Simulation summary

CsTlMnCl4 (P2_1/m, no. 11) | r²SCAN+U+rVV10 | effective mass of electrons: 0.86 m_0
Rb2Pb2Te2Se (C2/m, no. 12) | r²SCAN+rVV10 | m_h at 19° to the (100) plane normal: 0.25 m_0 | b-axis hole effective mass: 0.80 m_0 | m* of holes at 19° from the c-axis: 2.1 m_0
V6Cr5Ni (Immm, no. 71) | r²SCAN | PDOS(E_F) of vanadium 3d orbitals per eV per atom of V: 0.86 | PDOS(E_F) of chromium 3d orbitals per eV per atom of Cr: 0.47 | PDOS(E_F) of nickel 3d orbitals per eV per atom of Ni: 0.40
Zr3IrZn2 (P-3m1) | r²SCAN | wavelength of the reflectance dip: 410 nm | reflectance at the dip: 41 %
Cr8Tc (I4/mmm, no. 139) | r²SCAN | mean atomic volume: 12.9 Å³/atom
TlCuGa2Br8 (P-3, no. 147) | r²SCAN with spin–orbit coupling | spin-splitting energy ΔE (VB): 0.00 meV | valence-band spin-splitting coefficient α: 0.00 eV Å | CB spin splitting: 0.00 meV | conduction-band spin-splitting constant α: 0.00 eV Å
SrPd2P2 (P4/mmm) | r²SCAN | V_zz(Sr): -2.01 ×10²¹ V/m² | asymmetry parameter of the electric field gradient at Sr: 0.00 | unsigned quadrupole coupling constant (QCC) of Sr: 14.8 MHz | highest pure quadrupole resonance frequency of strontium: 2.47 MHz | V_zz(P): 7.52 ×10²¹ V/m² | asymmetry parameter of the electric field gradient at P: 0.00
K3SrAc2O6 (C2/m, no. 12) | r²SCAN | V_zz(Sr): 6.43 ×10²¹ V/m² | asymmetry parameter of the electric field gradient at Sr: 0.58 | unsigned quadrupole coupling constant (QCC) of Sr: 47.4 MHz | highest pure quadrupole resonance frequency of strontium: 7.68 MHz | V_zz(Ac): 45.9 ×10²¹ V/m² | asymmetry parameter of the electric field gradient at Ac: 0.32
K2CuTiO4 (P-4n2) | r²SCAN+rVV10 | mean atomic volume: 16.2 Å³/atom
Rb2CuMgCl5 (Cmc2_1, no. 36) | r²SCAN+rVV10 | unsigned quadrupole coupling constant (QCC) of Mg: 4.68 MHz | highest pure quadrupole resonance frequency of magnesium: 1.30 MHz
Rb2Pt(OH)6 (P-3, no. 147) | HSE | theoretical VBM–CBM gap: 4.66 eV
TiMnPd2 (I4/mmm, no. 139) | r²SCAN | average Bader charge of Ti: 1.43 e | average Bader charge of Mn: 0.59 e | average Bader charge of Pd: -1.01 e